DFT results

[Stillinger-Weber (force field)] Cd₆Te₅Se [P31m]: unit cell volume = 394.2 Å³, number of atoms in the cell = 12